DFT results

trigonal Zr2Pt3S2Se8 (P-3m1) / GFN1-xTB (tight binding) (remark: doubtful: it relaxed to a cell whose proportions differ from the given one's by over 8%) / volume of the conventional unit cell (15 atoms): 300.3 Å³